Computed values

Formula  Method  Remark  Result
Sb–Se–S glass (19 at.% Sb, 38 at.% Se and 43 at.% S)  r²SCAN+rVV10  a learned potential made the glass  harmonic heat capacity at 100 K 0.243 kJ/(kg K); harmonic heat capacity at 150 K 0.293 kJ/(kg K); harmonic heat capacity at 200 K 0.320 kJ/(kg K); harmonic heat capacity at 250 K 0.336 kJ/(kg K); harmonic heat capacity at 300 K 0.346 kJ/(kg K); harmonic heat capacity at 400 K 0.357 kJ/(kg K)
Ta₀.₄₄Si₀.₃₁Hf₀.₂₅Ox glass  r²SCAN+rVV10  a learned potential made the glass  harmonic heat capacity at 100 K 0.139 kJ/(kg K); harmonic heat capacity at 150 K 0.206 kJ/(kg K); harmonic heat capacity at 200 K 0.259 kJ/(kg K); harmonic heat capacity at 250 K 0.300 kJ/(kg K); harmonic heat capacity at 300 K 0.332 kJ/(kg K); harmonic heat capacity at 400 K 0.378 kJ/(kg K)
Si-Al-Sr-O-N glass (cation ratio Si:Al:Sr = 58:33:9, N/(N+O) = 0.27)  r²SCAN+rVV10  a learned potential made the glass  harmonic heat capacity at 500 K 0.895 kJ/(kg K); harmonic heat capacity at 600 K 0.951 kJ/(kg K)
amorphous Ca55Mg45  r2SCAN  a learned potential made the glass  harmonic heat capacity at 500 K 0.745 kJ/(kg K); harmonic heat capacity at 600 K 0.748 kJ/(kg K)
Ti₀.₅Hf₀.₃La₀.₂Ox glass  r²SCAN+rVV10  a learned potential made the glass  harmonic heat capacity at 100 K 0.162 kJ/(kg K); harmonic heat capacity at 150 K 0.248 kJ/(kg K); harmonic heat capacity at 200 K 0.316 kJ/(kg K); harmonic heat capacity at 250 K 0.366 kJ/(kg K); harmonic heat capacity at 300 K 0.403 kJ/(kg K); harmonic heat capacity at 400 K 0.449 kJ/(kg K)
SiLaOx glass (Si:La = 95:5)  r²SCAN+rVV10  a learned potential made the glass; the cells have voids  harmonic heat capacity at 100 K 0.248 kJ/(kg K); harmonic heat capacity at 150 K 0.385 kJ/(kg K); harmonic heat capacity at 200 K 0.501 kJ/(kg K); harmonic heat capacity at 250 K 0.599 kJ/(kg K); harmonic heat capacity at 300 K 0.681 kJ/(kg K); harmonic heat capacity at 400 K 0.808 kJ/(kg K)
amorphous As29Ge28Te23Se20  r²SCAN+rVV10  a learned potential made the glass  harmonic heat capacity at 500 K 0.281 kJ/(kg K); harmonic heat capacity at 600 K 0.283 kJ/(kg K)
Zr–Cu–Al–Ni glass (40 at.% Zr, 35 at.% Cu, 15 at.% Al and 10 at.% Ni)  r2SCAN  a learned potential made the glass  harmonic heat capacity at 100 K 0.233 kJ/(kg K); harmonic heat capacity at 150 K 0.290 kJ/(kg K); harmonic heat capacity at 200 K 0.318 kJ/(kg K); harmonic heat capacity at 250 K 0.333 kJ/(kg K); harmonic heat capacity at 300 K 0.342 kJ/(kg K); harmonic heat capacity at 400 K 0.351 kJ/(kg K)